DFT (r2SCAN) gives TiCo3Zn2 (space group Cmmm) an elastic constant (C11) of 302 GPa, an elastic constant (C12) of 35.5 GPa, an elastic constant (C13) of 104 GPa, an elastic constant (C22) of 300 GPa, an elastic constant (C23) of 105 GPa and an elastic constant (C33) of 232 GPa. r²SCAN+rVV10 gives amorphous Ta82Zr10Si8 oxide (remark: a learned potential made the glass) a density of 6.86 g/cm³. hybrid DFT (HSE06) predicts that HfTaNbC₂ (space group No. 44) has a bulk modulus of 227 GPa. DFT (r2SCAN) gives Li2MgSe2 (space group P42/nmc) an electronic permittivity by r2SCAN of 4.19. HSE06+SOC gives electrons in the conduction band of Ca₄Ni₃C₅ (space group No. 12) a Seebeck coefficient at 300 K (doping 1e+20 per cm³) of -1 μV/K and a Seebeck coefficient at 300 K (doping 1e+21 per cm³) of -13 μV/K. r²SCAN with HSE06 band edges gives N on O's site in HfAs2O7 (space group P21/c) (site 4e at 0.46 0.07 0.36) (remark: further charges may be stable) an emission width at 300 K (electron capture at charge 0) of 0.74 eV. r²SCAN+rVV10 predicts that RbSmTe₂ (space group No. 166) has a formation energy of -1.67 eV/atom. r²SCAN+rVV10 with HSE06 band edges predicts that Nb₃Ge (110)/Na₂S (110), fit 2 (remark: this method failed a lab check: a barrier's change between two metals on one substrate) has an electron barrier of 0.137 eV and a hole barrier of 3.45 eV. DFT (r2SCAN) predicts that YAuAl (space group No. 189) has a bulk modulus of 101 GPa. DFT (r2SCAN) predicts that Sc₃AlCrN₅ (space group No. 160) has an energy above competing phases of 81 meV/atom and a cohesive energy of 6.04 eV/atom. DFT (r2SCAN) predicts that CoNi3Pt4 (space group I4/mmm) has a net magnetic moment of 0.81 μB/atom. DFT (r2SCAN) gives KNd(SO₄)₂ (space group No. 2) an electrons per atom (filled shells, K 3p) of 6.0, a band centre from the valence band top (filled shells, K 3p) of -10.37 eV, an electrons per atom (filled shells, Nd 5d) of 1.1, a band centre from the valence band top (filled shells, Nd 5d) of -3.79 eV, an electrons per atom (filled shells, S 3p) of 1.2 and a band centre from the valence band top (filled shells, S 3p) of -5.98 eV. hybrid DFT (HSE06) gives N(S) in ordered GeSe₀.₈₇₅S₀.₁₂₅ (space group No. 2) (remark: further charges may be stable) an emission width at 300 K (electron capture at charge 0) of 0.32 eV. DFT (r2SCAN) gives Y₄RuGa₁₂ (space group No. 229) a unscreened plasma energy of free electrons of 3.88 eV, a lowest plasmon of 14.45 eV, a plasmonic quality −ε1/ε2 at 633 nm of 0.26, a sunlight absorbed by an opaque piece of 37 %, a daylight through a 10 nm film of 23 % and a mean interband ε2 from 800 to 2500 nm of 49. DFT (r2SCAN) gives Y₂Zn₂In (space group No. 65) a reflectance (450 nm) of 48 %, a reflectance (550 nm) of 42 %, a reflectance (633 nm) of 46 % and a reflectance (650 nm) of 48 %. DFT (r2SCAN) gives ScPdGa₂ (space group No. 62) a states at the Fermi level of 0.36 per eV per atom.